{"formula": "GdMn2Ge2 (gadolinium manganese germanide)", "sg": "I4/mmm, No. 139", "xc": "r2SCAN meta-GGA", "colour CIELAB (L*)": 73, "colour CIELAB (a*)": -1, "colour CIELAB (b*)": 1, "colour CIELAB (C*)": 1}
{"formula": "Ta4CoP (tantalum cobalt phosphide)", "sg": "P4/mcc, No. 124", "xc": "r2SCAN meta-GGA", "resistivity rise at 300 K [% per K]": 0.36, "resistivity at 77 K [μΩ cm]": 17, "resistivity of 8nm wire along best of three axes at 300 K [μΩ cm]": 120, "current weighted mean free path at 300 K [nm]": 3.5, "Drude lifetime at 300 K [fs]": 11, "electronic thermal conductivity by Wiedemann Franz at 300 K [W/(m K)]": 6.8}
{"formula": "Sr3BiV3O12 (strontium bismuth vanadium oxide)", "sg": "C2/m, No. 12", "xc": "r2SCAN shifted to the HSE06 gap + SOC", "onset of direct absorption at 1 per μm [eV]": 4.09, "computed onset above band gap [eV]": 0.08, "onset of direct absorption at 10 per μm [eV]": 4.18, "direct absorption at 589 nm [per μm]": 0.00, "efficiency of an ideal solar cell 0.5 μm thick by direct absorption [%]": 0.0}
{"formula": "CuS2O7", "sg": "P-1, No. 2", "xc": "r2SCAN and HSE06", "strongest infrared line [cm-1]": 1169, "strongest infrared line's intensity [km/mol]": 1469, "total infrared intensity [km/mol]": 6480, "highest polar longitudinal frequency [cm-1]": 1381}